Task: estimate the mBEEF result for hexagonal zirconium silicide (ZrSi2) in #191.
Answer: volume of the conventional unit cell (3 atoms) 48.68 Å³

Q: What does r2SCAN give for tetragonal intermetallic Ti2CuAg in #129?
A: The volume of the conventional unit cell is 125.3 Å³ and the number of atoms in the cell is 8.

Q: What does PET-MAD-S 1.6 (machine-learned potential) give for ZrTi2AgN in P4/mmm?
A: The volume of the conventional unit cell (Z = 1) is 76.28 Å³.

Task: estimate the r2SCAN result for alpha-quartz GeO2 in P3121.
Answer: volume of the conventional unit cell 122.2 Å³ and number of formula units Z 3

Task: estimate the HSE06 result for monoclinic BaCd(SO4)2 in #5.
Answer: volume of the conventional unit cell 366.2 Å³, number of formula units Z 2 and volume per atom 15.26 Å³

Task: estimate the PBEsol result for tetragonal intermetallic Co4Pt5In in #123.
Answer: volume of the conventional unit cell 137.6 Å³, number of formula units Z 1 and volume per atom 13.76 Å³

Task: estimate the r²SCAN+D3(BJ) result for YAlCl6 in C2.
Answer: volume of the conventional unit cell 413.4 Å³ and number of atoms in the cell 16

Q: What does r2SCAN give for cubic neodymium barium nitride (Nd3BaN) in #221?
A: The volume of the conventional unit cell (5 atoms) is 143.0 Å³.

Task: estimate the r²SCAN+D3(BJ)-ATM+SOC result for monoclinic C2H6Zn in #14.
Answer: volume of the conventional unit cell (18 atoms) 169.1 Å³ and volume per atom 9.396 Å³

Q: What does HISS give for orthorhombic intermetallic Nb2MnVPt4 in #65?
A: The volume of the conventional unit cell is 247.0 Å³ and the number of atoms in the cell is 16.

Task: estimate the PBE result for tetragonal MgCdHgZnTe4 in #82.
Answer: volume of the conventional unit cell 542.6 Å³ and number of atoms in the cell 16

Q: What does MACE-MPA-0 (machine-learned potential) give for orthorhombic intermetallic V3Rh2 in #69?
A: The volume of the conventional unit cell is 275.3 Å³, the number of atoms in the cell is 20 and the volume per atom is 13.76 Å³.

Task: estimate the HISS+SOC result for orthorhombic SrLaNaSSe2 in #63.
Answer: volume of the conventional unit cell (24 atoms) 659.6 Å³

Q: What does PBE give for orthorhombic cesium chromium sulfide (Cs2Cr3S4) in #42?
A: The volume of the conventional unit cell is 993.2 Å³ and the number of formula units Z is 4.

Q: What does r2SCAN give for triclinic titanium nitride (Ti33N40) in #2?
A: The volume of the conventional unit cell (Z = 1) is 735.1 Å³.

Task: estimate the r2SCAN result for tetragonal tungsten phosphide (WP) in #109.
Answer: volume of the conventional unit cell (Z = 4) 115.8 Å³

Task: estimate the r2SCAN result for tetragonal calcium tungsten manganese phosphide (CaWMnP2) in #119 (remark: doubtful: it relaxed to a cell whose proportions differ from the given one's by over 8%).
Answer: volume of the conventional unit cell 178.3 Å³ and number of formula units Z 2

Task: estimate the PET-OMat-S (machine-learned potential) result for hexagonal intermetallic SrAgBi in #186.
Answer: volume of the conventional unit cell (Z = 2) 181.6 Å³

Q: What does PET-OMat-S (machine-learned potential) give for tetragonal intermetallic VMoNi8 in #83?
A: The volume of the conventional unit cell (Z = 1) is 113.7 Å³.

Task: estimate the PBEsol+D3 result for HgAl2S4 in Fd-3m.
Answer: volume of the conventional unit cell (56 atoms) 1063 Å³ and volume per atom 18.98 Å³

Q: What does optB88-vdW give for tetragonal strontium zirconium tin oxide (Sr2ZrSnO6) in #87?
A: The volume of the conventional unit cell is 280.1 Å³, the number of formula units Z is 2 and the volume per atom is 14.01 Å³.

Q: What does Stillinger-Weber (force field) give for rhombohedral ZnHgSTe in #160?
A: The volume of the conventional unit cell (hexagonal axes, 12 atoms) is 319.4 Å³.

Task: estimate the PET-OMat-S (machine-learned potential) result for cubic intermetallic Pt3Au in #221.
Answer: volume of the conventional unit cell 64.53 Å³ and number of atoms in the cell 4

Task: estimate the PBE result for trigonal intermetallic PtCuAl in #156.
Answer: volume of the conventional unit cell (Z = 1) 43.32 Å³

Task: estimate the r2SCAN result for cubic copper cobalt iron selenide (CuCo4FeSe8) in #216.
Answer: volume of the conventional unit cell 1005 Å³ and number of formula units Z 4

Task: estimate the r2SCAN result for monoclinic Ti6In6P2N in #12.
Answer: volume of the conventional unit cell 570.3 Å³ and number of formula units Z 2

Q: What does HSE06 give for TaVMoGa4 in I-4m2?
A: The volume of the conventional unit cell (Z = 2) is 210.9 Å³ and the volume per atom is 15.07 Å³.

Q: What does PET-OMAD-S (machine-learned potential) give for monoclinic intermetallic Ti3Pd7 in #12?
A: The volume of the conventional unit cell is 292.3 Å³ and the number of atoms in the cell is 20.

Q: What does PBEsol give for rhombohedral nickel carbide (Ni3C) in #167?
A: The volume of the conventional unit cell (hexagonal axes) is 227.5 Å³ and the number of formula units Z is 6.

Task: estimate the PBE result for FeNiAl2 in Fm-3m.
Answer: volume of the conventional unit cell (Z = 4) 191.2 Å³

Q: What does r²SCAN+rVV10 give for monoclinic Cs5RbIn2Bi2As2 in #8?
A: The volume of the conventional unit cell is 2068 Å³, the number of formula units Z is 4 and the volume per atom is 43.08 Å³.

Task: estimate the HSE06 result for ScZr3C in Pm-3m.
Answer: volume of the conventional unit cell (Z = 1) 99.19 Å³